Computed values

DFT-r2SCAN gives PtCuNi2Al4 (Amm2, orthorhombic) a cell volume V (Z = 2) of 203.1 Å³.

r2SCAN+rVV10 gives Cs2LiIrCl6 (P-3m1) a cell volume V (Z = 1) of 260.9 Å³ and a volume per atom of 26.09 Å³.

DFT-r2SCAN gives Ag2GeO3 (Cc, monoclinic) a cell volume V (24 atoms) of 358.6 Å³.

SCAN gives ordered Sn0.375Si0.625 (Cmm2, orthorhombic) a cell volume V of 400.3 Å³ and a number of atoms in the cell of 16.

DFT-r2SCAN predicts that Zr3Ir2PtGa3 (P-62m, hexagonal) has a cell volume V (9 atoms) of 155.3 Å³ and a volume per atom of 17.26 Å³.

rigid-ion Morse (force field) predicts that θ-Al2O3 (C2/m) has a cell volume V of 178.7 Å³ and a number of formula units Z of 4.

DFT-r2SCAN predicts that Ag2GaAlO4 (R-3m, rhombohedral) has a cell volume V (hexagonal axes) of 260.2 Å³ and a number of formula units Z of 3.

DFT-r2SCAN predicts that Sc4Ni2In5 (P2/m, monoclinic) has a cell volume V of 223.3 Å³, a number of atoms in the cell of 11 and a volume per atom of 20.30 Å³.

DFT-r2SCAN gives ZrCuIn (F-43m, cubic) a cell volume V (Z = 4) of 238.4 Å³.

rSCAN gives Ta3TiSi4 (Pm-3m) a cell volume V (Z = 1) of 134.0 Å³.

rSCAN predicts that Cr4NiGaC2 (P-6m2, hexagonal) has a cell volume V of 84.20 Å³, a number of atoms in the cell of 8 and a volume per atom of 10.53 Å³.

DFT-r2SCAN predicts that Li4Pt (I4/m, tetragonal) has a cell volume V of 145.9 Å³, a number of formula units Z of 2 and a volume per atom of 14.59 Å³.